Simulation summary

Q: What does r2SCAN meta-GGA give for the Al4GaN5(001) surface in No. 71 (7.2 Å thick film)?
A: The VBM depth below vacuum is 4.65 eV.

Q: What does r²SCAN+rVV10 give for RbSe3YZn in No. 63?
A: The EFG tensor eigenvalue V_zz for Zn is -3.80 ×10²¹ V/m², the Zn-site field-gradient asymmetry parameter is 0.28, the size of the Zn NMR quadrupolar coupling C_Q is 11.2 MHz and the highest-frequency Zn NQR line is 3.31 MHz.

Task: estimate the r2SCAN meta-GGA result for ErAs on InAs(001).
Answer: interfacial energy σ 1.12 J/m2

Task: estimate the r2SCAN meta-GGA result for Sr3VN3 in Cmcm (at 600 K).
Answer: phonon thermal conductivity in the a direction inside one 100 nm grain 1.4 W/m-K, b-axis κ_ph within one 100 nm crystallite 1.4 W/m-K and lattice contribution to the thermal conductivity along c within one grain of size 100 nm 1.6 W/m-K

Task: estimate the r2SCAN meta-GGA result for CsLi2AsBr6 in R-3.
Answer: m_h* (harmonic average over directions) 2.568 m_e

Task: estimate the r2SCAN meta-GGA result for CaNp2O8Zn in No. 65.
Answer: conduction-band effective mass 4.20 m_e

Task: estimate the r2SCAN meta-GGA result for amorphous As15Se85 (remark: a learned potential made the glass).
Answer: static dielectric constant ε_0 9.398

Task: estimate the r2SCAN meta-GGA result for AgPdO(PO4) in P-1.
Answer: first-neighbor distance r(P–O) 1.53 Å, first-neighbor distance r(Pd–O) 1.91 Å and first-neighbor distance r(Ag–O) 2.14 Å

Q: What does r2SCAN meta-GGA give for Cu6La2Sr in No. 191?
A: The shear modulus is 16 GPa and the modulus of elasticity is 45 GPa.

Q: What does r2SCAN meta-GGA give for Co28In3La18 in No. 139?
A: The shear modulus is 22.9 GPa, the modulus of elasticity is 62.0 GPa, the lateral contraction ratio ν is 0.35, the density is 7.42 g cm⁻³, the bulk modulus B is 70.9 GPa and the universal anisotropic index is 0.44.

Q: What does r2SCAN meta-GGA give for As2TiV in No. 164?
A: The magnetization M is 0.00 Bohr magnetons per atom.

Task: estimate the r²SCAN+rVV10 result for Se6Ta2V in No. 12.
Answer: partial DOS of Ta 5d states at E_F per eV and Ta atom 0.17, partial DOS of V 3d states at E_F per eV and V atom 1.03 and partial DOS of Se 4p states at E_F per eV and Se atom 0.087